| Crystal | Symmetry | Case | Theory | Remark | Result |
|---|---|---|---|---|---|
| monoclinic Cs$_3$Pr$_2$PmS$_6$ | C2/m, No. 12 | antisite Pm on the Pr sublattice | DFT-HSE06 | 4f levels left out | (+2/0) CTL above the VBM 0.25 eV; (+2/0) CTL below the CBM 2.75 eV |
| C:H glass (42 at.% H, mass density 1.944 g cm⁻³) | - | - | r²SCAN+rVV10 | a learned potential made the glass; the glass is under strong stress | specific heat capacity in the harmonic approximation at 500 K 1.68 J/(g K); specific heat capacity in the harmonic approximation at 600 K 1.93 J/(g K) |